First-principles data

When the (0001) facet of C14 Al2Zr in P6_3/mmc is calculated with r2SCAN, the specific surface energy is 1.67 J m-2.
When the (310) facet of c-Na3PSe4 is calculated with r²SCAN+rVV10 (remark: perhaps lowered by a distortion), the specific surface energy is 0.55 J m-2.
We ran r2SCAN on the (010) surface of Na4Mn2O5 in Fddd and found that its specific surface energy is 0.60 J m-2.
We ran r²SCAN+rVV10 on the (10-14) facet of rhombohedral GdRbSe2 in R-3m (top layer Se, then RbGd) and found that its specific surface energy is 0.46 J m-2.
We ran r2SCAN on the (011) facet of Zn2SiO4-III in Pnma and found that its specific surface energy is 0.88 J m-2.
When the (103) facet of orthorhombic Mo2Ca3O9 in Pnma is calculated with r2SCAN (remark: perhaps lowered by a distortion), the specific surface energy is 0.48 J m-2.
We ran r2SCAN on the (100) surface of CaCdW2O8 in I-4 and found that its specific surface energy is 1.00 J m-2.
When the (103) facet of tetragonal Ga7PdPr2 in P-4m2 is calculated with r2SCAN, the specific surface energy is 0.93 J m-2.
When the (10-10) facet of hexagonal Al3Co2Ti3 in P-62m (5.8-Å-thick slab) is calculated with EAM (force field), the specific surface energy is 1.51 J m-2.
When the (0001) facet of rhombohedral Ag6Pd in R-3m is calculated with r2SCAN, the specific surface energy is 1.06 J m-2.
We ran r2SCAN on the (100) surface of Zr8O2N3 in C2/m and found that its specific surface energy is 1.63 J m-2.
We ran PBEsol on the (011) facet of orthorhombic Re2Ba2O9 in P2_12_12_1 and found that its specific surface energy is 0.34 J m-2.
When the (10-17) facet of rhombohedral SnAg2Cl6 in R-3 is calculated with r²SCAN+rVV10, the specific surface energy is 0.19 J m-2.
We ran r²SCAN+rVV10 on the (110) surface of Co4Pt5Zn in P4/mmm (3.8 Å film) (remark: doubtful: it includes the strain energy of another functional's geometry) and found that its specific surface energy is 2.39 J m-2.
We ran r2SCAN on the (100) facet of tetragonal SnPt5P in P4/mmm (top layer half a layer of Pt2Sn, then Pt3P) and found that its specific surface energy is 1.38 J m-2.
We ran r2SCAN on the (021) surface of Mg2TaBO6 in Pnma and found that its specific surface energy is 1.18 J m-2.
When the (100) facet of tetragonal GaIr2SrSi in P4/nmm is calculated with r2SCAN, the specific surface energy is 1.37 J m-2.
When the (010) facet of orthorhombic Zr4HfCN4 in Imm2 (9.1-Å-thick slab) is calculated with HSE03 (remark: doubtful: it includes the strain energy of another functional's geometry), the specific surface energy is 1.56 J m-2.
When the (110) facet of tetragonal Ta5Ba3O15 in P4/mbm (top layer half a layer of O, then half a layer of Ba, O, half a layer of O and Ta2O2) is calculated with r2SCAN, the specific surface energy is 1.18 J m-2.
When the (10-11) surface of Ir4Ni in R-3m (9.3 Å film) is calculated with r²SCAN+rVV10, the specific surface energy is 3.44 J m-2.
We ran r2SCAN on the (101) facet of orthorhombic IrSmSb in Pnma (top layer Sm, then SmIr) and found that its specific surface energy is 1.11 J m-2.
When the (116) facet of tetragonal Al3Co4Ta in I4/mmm is calculated with r2SCAN, the specific surface energy is 2.66 J m-2.
We ran r²SCAN+rVV10 on the (0001) surface of WS2 in R3m and found that its specific surface energy is 0.19 J m-2.
When the (11-1) surface of Hg2PoSe in P2/m is calculated with r²SCAN+rVV10, the specific surface energy is 0.24 J m-2.